According to r2SCAN, Sr2ScGaS5 (Cmc21) has a specific heat capacity at constant volume c_V (T = 298 K) of 0.457 J/(g K).
At the r2SCAN+rVV10 level, tetragonal AgInI2 (I4/mcm) shows a shear modulus of 9 GPa and a Young's modulus E of 25 GPa.
According to r2SCAN shifted to the HSE06 gap, monoclinic LiNbO3 (C2/c) has a static index of refraction (electronic only) of 2.01, an optical permittivity ε_opt of 4.04, an index of refraction at 589 nm of 2.06, a static electronic birefringence of 0.154, a Δn at 589 nm of 0.169 and an Abbe number of 30. When LiNbO3 (R3c) is measured, the refractive index is 2.3 (at 515 nm), the electronic permittivity is 4.5 (single crystal, at 1060 nm, square of refractive index at 1.06 um) and the size of the birefringence is 0.09 (single crystal, at 589 nm).
At the r2SCAN+rVV10 level, orthorhombic MnRhSe2 (Pmm2) shows a density of electronic states at ε_F of 0.74 per eV per atom.
According to PBEsol, triclinic Bi7SbO12 (P1) has a formation energy of -1.2 eV atom⁻¹.
At the r2SCAN level, Mg8Pd2Sn (Imm2) shows a mean Bader atomic volume of magnesium of 8.1 Å³, a mean Bader atomic volume of palladium of 51.9 Å³ and a mean Bader atomic volume of tin of 52.3 Å³.
According to r2SCAN, cubic ScRuPdIn (F-43m) has a mean Bader atomic volume of scandium of 10.1 Å³, a mean Bader atomic volume of ruthenium of 20.6 Å³, a mean Bader atomic volume of palladium of 19.6 Å³ and a mean Bader atomic volume of indium of 16.5 Å³.
At the r2SCAN level, hexagonal Y3Mg3Ir2Pd (P-62m) shows a shear modulus of 33.7 GPa, a Young's modulus E of 90.1 GPa, a lateral contraction ratio ν of 0.34, a density of 7.38 g/cm³, a bulk modulus of elasticity of 91.4 GPa and a universal elastic anisotropy (A_U) of 0.34.
According to PBEsol+SOC, Se-site As (next to 3 Cd and 1 Mg) in tetragonal MgCd6ZnSe8 (I-4m2) (1 out of 16) (remark: doubtful) has a total spin magnetic moment of the cell of 0.950 Bohr magnetons and a highest spin moment of any atom of 0.202 Bohr magnetons.
At the r2SCAN level, orthorhombic TmNiC2 (Amm2) shows a Fermi-level DOS projected onto Tm 5d orbitals (per eV per Tm atom) of 0.34, a Fermi-level DOS projected onto Ni 3d orbitals (per eV per Ni atom) of 0.27 and a Fermi-level DOS projected onto C 2p orbitals (per eV per C atom) of 0.13.
At the r2SCAN level, tetragonal Y2IrPt3Ge4 (P-4m2) shows a single-crystal elastic constant C11 of 204 GPa, a single-crystal elastic constant C12 of 119 GPa, a single-crystal elastic constant C13 of 138 GPa, a single-crystal elastic constant C33 of 204 GPa, a single-crystal elastic constant C44 of 52.6 GPa and a single-crystal elastic constant C66 of 76.8 GPa.
According to r2SCAN+rVV10, a (113)-oriented orthorhombic Y3Pd2Ag3 surface (Cmcm) has an electron work function of 3.8 eV.
According to r2SCAN, TaMo3B2C2 (Amm2) has an electric field gradient (EFG) V_zz at tantalum nuclei of 22.6 ×10²¹ V/m², a (V_xx − V_yy)/V_zz at the Ta site of 0.01, a Ta quadrupolar coupling constant C_Q (absolute value) of 1730 MHz and a highest Ta NQR frequency of 371 MHz.
At the r2SCAN+SOC level, free holes in orthorhombic Ca2HfS4 (Cmmm) shows a peak relaxation-time-normalized power factor at room temperature of 13 ×10¹⁰ W/(m K² s), a peak relaxation-time-normalized power factor at 600 K of 33 ×10¹⁰ W/(m K² s) and a peak relaxation-time-normalized power factor at 900 K of 49 ×10¹⁰ W/(m K² s).
According to r2SCAN, tetragonal Ca5PtGe2 (I4/mcm) has an ε″ (interband, 3 eV) of 9.5 and an ε″ (interband, 5 eV) of 6.0.
According to r2SCAN with HSE06 band edges, O-site F in tetragonal CsNa8B21O36 (I-4) (8g position, fractional coordinates 0.1, 0.79, 0.96, growth environment where the defect forms most readily) has a defect formation energy ΔH_D,q (q = +1, E_F = E_V) of -2.89 eV, a defect formation energy ΔH_D,q (q = 0, E_F = E_V) of 2.95 eV and a defect formation energy ΔH_D,q (q = -1, E_F = E_V) of 6.98 eV.